DFT results

With DD-PBE0+SOC, we obtain for Li2Na2Cs4TeSe3 (space group Fmm2, No. 42) a calculated band gap of 3.58 eV.
Calculations on CoPtSi (space group P4/nmm, No. 129) with DFT-PBEsol yield a basal-plane ρλ of 10.55 10⁻¹⁶ Ω m², a ρ0 × λ (∥ c) of 10.97 10⁻¹⁶ Ω m², a ν_VRH of 0.373, a polycrystalline P-wave velocity of 5.147 km s⁻¹, an isotropic aggregate VS of 2.318 km s⁻¹ and a Debye temperature from elastic wave velocities of 335.8 K.
Calculations on AlAu3Sr2 (space group Pmm2, No. 25) with DFT (r2SCAN) yield a R at λ = 450 nm of 50 %, a R at λ = 550 nm of 46 %, a R at λ = 633 nm of 56 % and a R at λ = 650 nm of 61 %.
With DFT (r2SCAN), we obtain for Ga7Ag5Ba (space group Imm2, No. 44) a L* (CIELAB colour) of 86, a CIELAB a* (+ red, − green) of 0.00, a CIELAB yellow-blue coordinate b* of 0.00 and a chroma (C*ab) of 0.00.
With r2SCAN+SOC, we obtain for electrons in SiAsS3 (space group C2/m) a peak relaxation-time-normalized power factor at 300 K of 10 ×10¹⁰ W/(m K² s), a peak relaxation-time-normalized power factor at 600 K of 24 ×10¹⁰ W/(m K² s) and a peak relaxation-time-normalized power factor at 900 K of 39 ×10¹⁰ W/(m K² s).
Calculations on NbTa2Sc3C6 (space group C2/m, No. 12) with DFT (r2SCAN) yield a resistivity–mean free path product along the worst axis of 29.1 ×10⁻¹⁶ Ω m².
With r2SCAN+D3(BJ), we obtain for 1T-tantalum disulfide (space group P-3m1, No. 164) (uniaxially strained by +1.2% along [11-20]) a lowest zone-centre optic mode frequency (negative when imaginary) of 220.9 cm⁻¹.
With r2SCAN+rVV10, we obtain for amorphous Ge30Se48Te22 (remark: a learned potential made the glass; this method failed its lab check; its conductivities tend to be low) a κAF at 100 K of 0.120 W/(m·K), a κAF at 150 K of 0.126 W/(m·K), a κAF at 200 K of 0.129 W/(m·K), a κAF at 250 K of 0.131 W/(m·K), a κAF at 400 K of 0.133 W/(m·K) and a κAF at 500 K of 0.133 W/(m·K).